Na2MgSnS4 (C2) was studied in derived from perturbation theory for the dielectric response (r²SCAN), where its largest principal refractive index equals 2.17 and its average Sn BEC equals 3.19 e.